| Compound | Symmetry | Method | Hole effective density of states (Nv) at 300 K [cm^-3] | Energy offset ΔE to the next same-spin valence band [eV] | Splitting between the highest spin-up and highest spin-down valence states [eV] |
|---|---|---|---|---|---|
| Al2Cr4Se9 | P-3c1 | DFT-r2SCAN | 4.9e+18 | 0.12 | 0.13 |